compound & space group & theory & result \\
\hline
NbMo & Pm$\bar{3}$m & PBEsol & average linear thermal expansion coefficient at 300 K 5.465 10⁻⁶/K; Grüneisen parameter at 300 K 1.597; constant-pressure heat capacity at 300 K 47.56 J/(mol K); S at 298.15 K 57.86 J/(mol K) \\
B2 TiOs & - & PET-OMAD-S (machine-learned potential) & average linear thermal expansion coefficient at 300 K 7.004 10⁻⁶/K; Grüneisen parameter at 300 K 1.853; constant-pressure heat capacity at 300 K 46.34 J/(mol K); S at 298.15 K 57.40 J/(mol K) \\
Mg$_{4}$Ag$_{3}$AuSb$_{4}$ & P$\bar{4}$3m & PET-OMAD-S (machine-learned potential) & average linear thermal expansion coefficient at 300 K 18.47 10⁻⁶/K; Grüneisen parameter at 300 K 1.993; constant-pressure heat capacity at 300 K 297.8 J/(mol K); S at 298.15 K 486.6 J/(mol K) \\
Pd$_{3}$W$_{4}$Se$_{4}$S$_{10}$ & C2 & r2SCAN+rVV10, harmonic & edge wavenumber ratio ν$_{high}$/ν$_{low}$ for the first gap in the r2SCAN lattice vibration spectrum (1 in the absence of a gap) 1.14; zero-point energy (r2SCAN) 45.4 meV/atom; r²SCAN-calculated S$_{vib}$ at 298 K 550 J/(mol K) \\